PET-OMAD-S (machine-learned potential) run on Zr3In (space group Pm-3n) finished: speed of sound (longitudinal, polycrystalline) = 4.277 km s⁻¹, v_t (polycrystal) = 2.054 km s⁻¹, θ_D from the mean sound velocity = 246.7 K
PBEsol run on Ag3NbS2TeSe (space group Cm, no. 8) finished: speed of sound (longitudinal, polycrystalline) = 2.987 km s⁻¹, v_t (polycrystal) = 1.636 km s⁻¹, θ_D from the mean sound velocity = 179.8 K